Calculated properties

formula; space group; method; result
hexagonal BiAuYb; P63mc; r²SCAN+rVV10; "Yb 5d PDOS per atom integrated over occupied states 1.8; Yb 4f PDOS per atom integrated over occupied states 13.8; occupied Yb 4f band center relative to the Fermi level -0.48 eV; Au 5d PDOS per atom integrated over occupied states 9.6; occupied Au 5d band center relative to the Fermi level -5.51 eV; Bi 6s PDOS per atom integrated over occupied states 1.6"
triclinic C8H8N2O4; P-1; r²SCAN+rVV10; "C 2p PDOS per atom integrated over occupied states 2.7; DOS-weighted average of E − E_VBM over occupied C 2p states -4.92 eV; H 1s PDOS per atom integrated over occupied states 0.7; DOS-weighted average of E − E_VBM over occupied H 1s states -5.75 eV; O 2p PDOS per atom integrated over occupied states 4.4; DOS-weighted average of E − E_VBM over occupied O 2p states -3.60 eV"
monoclinic PbNaB5O9; P21/c; r2SCAN; "O 2p PDOS per atom integrated over occupied states 4.9; DOS-weighted average of E − E_VBM over occupied O 2p states -3.14 eV"
monoclinic C6H13O3P; P21/m; r²SCAN+rVV10; "C 2p PDOS per atom integrated over occupied states 3.1; DOS-weighted average of E − E_VBM over occupied C 2p states -3.06 eV; H 1s PDOS per atom integrated over occupied states 0.7; DOS-weighted average of E − E_VBM over occupied H 1s states -3.75 eV; P 3p PDOS per atom integrated over occupied states 1.3; DOS-weighted average of E − E_VBM over occupied P 3p states -5.49 eV"
Ta2NbO6; P42/mnm; r2SCAN; "Ta 5d PDOS per atom integrated over occupied states 2.5; DOS-weighted average of E − E_VBM over occupied Ta 5d states -6.16 eV; Nb 4d PDOS per atom integrated over occupied states 3.2; DOS-weighted average of E − E_VBM over occupied Nb 4d states -3.63 eV; O 2p PDOS per atom integrated over occupied states 4.9; DOS-weighted average of E − E_VBM over occupied O 2p states -5.86 eV"
hexagonal Au3Mg6Ba2; P-62m; r2SCAN; "Ba 5p PDOS per atom integrated over occupied states 6.0; occupied Ba 5p band center relative to the Fermi level -13.97 eV; Au 5d PDOS per atom integrated over occupied states 9.8; occupied Au 5d band center relative to the Fermi level -4.86 eV"
orthorhombic Ga13Ta5; Cmmm; r2SCAN; "Ta 5d PDOS per atom integrated over occupied states 4.3; occupied Ta 5d band center relative to the Fermi level -2.50 eV; Ga 4s PDOS per atom integrated over occupied states 1.0; occupied Ga 4s band center relative to the Fermi level -6.94 eV; Ga 4p PDOS per atom integrated over occupied states 2.1; occupied Ga 4p band center relative to the Fermi level -4.25 eV"
triclinic C16H36I8N4O4Pb3; P-1; r²SCAN+rVV10; "N 2p PDOS per atom integrated over occupied states 2.9; DOS-weighted average of E − E_VBM over occupied N 2p states -6.14 eV; H 1s PDOS per atom integrated over occupied states 0.6; DOS-weighted average of E − E_VBM over occupied H 1s states -5.86 eV; Pb 6s PDOS per atom integrated over occupied states 2.0; DOS-weighted average of E − E_VBM over occupied Pb 6s states -6.73 eV"
orthorhombic AlFrH2; Cmcm; r2SCAN; "Al 3p PDOS per atom integrated over occupied states 2.3; DOS-weighted average of E − E_VBM over occupied Al 3p states -2.46 eV; H 1s PDOS per atom integrated over occupied states 1.3; DOS-weighted average of E − E_VBM over occupied H 1s states -4.31 eV"
trigonal NbTaSnO6; P-31c; r2SCAN; "Nb 4d PDOS per atom integrated over occupied states 2.5; DOS-weighted average of E − E_VBM over occupied Nb 4d states -5.67 eV; O 2p PDOS per atom integrated over occupied states 4.9; DOS-weighted average of E − E_VBM over occupied O 2p states -4.35 eV"
orthorhombic AuGeSe; Pca21; r2SCAN; "Au 5d PDOS per atom integrated over occupied states 9.4; occupied Au 5d band center relative to the Fermi level -5.22 eV; Ge 4s PDOS per atom integrated over occupied states 1.7; occupied Ge 4s band center relative to the Fermi level -8.30 eV; Ge 4p PDOS per atom integrated over occupied states 2.4; occupied Ge 4p band center relative to the Fermi level -4.00 eV"
orthorhombic In3Au2Ba8; Cmmm; r2SCAN; "In 5p PDOS per atom integrated over occupied states 3.0; occupied In 5p band center relative to the Fermi level -0.94 eV"
rhombohedral Al6AuLa2Si4; R-3m; r2SCAN; "La 5d PDOS per atom integrated over occupied states 2.2; occupied La 5d band center relative to the Fermi level -2.76 eV; La 4f PDOS per atom integrated over occupied states 0.2; occupied La 4f band center relative to the Fermi level -2.00 eV; Au 5d PDOS per atom integrated over occupied states 9.5; occupied Au 5d band center relative to the Fermi level -6.76 eV"
monoclinic C10H10N4O6Zn; P21/c; r²SCAN+rVV10; "Zn 3d PDOS per atom integrated over occupied states 10; DOS-weighted average of E − E_VBM over occupied Zn 3d states -4.03 eV; C 2p PDOS per atom integrated over occupied states 2.6; DOS-weighted average of E − E_VBM over occupied C 2p states -5.41 eV; O 2p PDOS per atom integrated over occupied states 4.8; DOS-weighted average of E − E_VBM over occupied O 2p states -3.40 eV"
tetragonal ordered Na1.5Li0.5Se; P-4m2; r2SCAN; "Se 4p PDOS per atom integrated over occupied states 5.4; DOS-weighted average of E − E_VBM over occupied Se 4p states -0.75 eV"
triclinic C30H34N8O8; P-1; r²SCAN+rVV10; "C 2p PDOS per atom integrated over occupied states 2.7; DOS-weighted average of E − E_VBM over occupied C 2p states -4.87 eV; H 1s PDOS per atom integrated over occupied states 0.6; DOS-weighted average of E − E_VBM over occupied H 1s states -5.77 eV; O 2p PDOS per atom integrated over occupied states 4.8; DOS-weighted average of E − E_VBM over occupied O 2p states -3.44 eV"